Simulation summary

formula  space group  functional  result  experiment
SrNiIrO6  P312, #149  r2SCAN+U  shear modulus G 48 GPa; Young's modulus of elasticity 126 GPa  -
Hg3Se2Br2  C2/m  r2SCAN+rVV10  shear modulus G 8.6 GPa; Young's modulus of elasticity 23.3 GPa; ν 0.35; calculated density 7.55 g/cm³; inverse volume compressibility 25.2 GPa; universal anisotropy factor AU 1.1  density 7.577 g/cm³ (monoclinic, X-ray density)